{"formula": "La₃MgZn₂", "sg": "P4/mmm, no. 123", "xc": "DFT (r2SCAN)", "hyperbolic spectral bandwidth Δ(ħω) [eV]": 0.00, "average imaginary part of the interband relative permittivity (800–2500 nm)": 36}
{"formula": "AgSiSr", "sg": "P6̄m2, no. 187", "xc": "DFT (r2SCAN)", "hyperbolic spectral bandwidth Δ(ħω) [eV]": 0.05, "average imaginary part of the interband relative permittivity (800–2500 nm)": 11}
{"formula": "Ba3In2Si2", "sg": "Immm", "xc": "DFT (r2SCAN)", "hyperbolic spectral bandwidth Δ(ħω) [eV]": 0.25, "average imaginary part of the interband relative permittivity (800–2500 nm)": 9.9}
{"formula": "Ba₃In₂Zn₉", "sg": "Immm, no. 71", "xc": "DFT (r2SCAN)", "hyperbolic spectral bandwidth Δ(ħω) [eV]": 0.00, "average imaginary part of the interband relative permittivity (800–2500 nm)": 49}
{"formula": "GePt₅Zn₂", "sg": "Pbam, no. 55", "xc": "DFT (r2SCAN)", "hyperbolic spectral bandwidth Δ(ħω) [eV]": 0.00, "average imaginary part of the interband relative permittivity (800–2500 nm)": 50}
{"formula": "MnFe6Ge6", "sg": "P6/mmm", "xc": "DFT (r2SCAN)", "hyperbolic spectral bandwidth Δ(ħω) [eV]": 0.00, "average imaginary part of the interband relative permittivity (800–2500 nm)": 38}
{"formula": "Ca₂InIr₄Sn₃", "sg": "P4̄m2, no. 115", "xc": "DFT (r2SCAN)", "hyperbolic spectral bandwidth Δ(ħω) [eV]": 0.00, "average imaginary part of the interband relative permittivity (800–2500 nm)": 39}
{"formula": "AlAs₃Ca₂Pt₇", "sg": "I4̄m2, no. 119", "xc": "DFT (r2SCAN)", "hyperbolic spectral bandwidth Δ(ħω) [eV]": 0.00, "average imaginary part of the interband relative permittivity (800–2500 nm)": 35}
{"formula": "PdRh₃Sc₄", "sg": "P4/mmm, no. 123", "xc": "DFT (r2SCAN)", "hyperbolic spectral bandwidth Δ(ħω) [eV]": 0.00, "average imaginary part of the interband relative permittivity (800–2500 nm)": 32}
{"formula": "Au₄Ga₂SnSr", "sg": "R3̄m, no. 166", "xc": "DFT (r2SCAN)", "hyperbolic spectral bandwidth Δ(ħω) [eV]": 0.16, "average imaginary part of the interband relative permittivity (800–2500 nm)": 38}
{"formula": "Nb₃Ta₂", "sg": "C2/m, no. 12", "xc": "DFT (r2SCAN)", "hyperbolic spectral bandwidth Δ(ħω) [eV]": 0.00, "average imaginary part of the interband relative permittivity (800–2500 nm)": 22}
{"formula": "Al₂Cu", "sg": "I4/mmm, no. 139", "xc": "DFT (r2SCAN)", "hyperbolic spectral bandwidth Δ(ħω) [eV]": 0.00, "average imaginary part of the interband relative permittivity (800–2500 nm)": 41}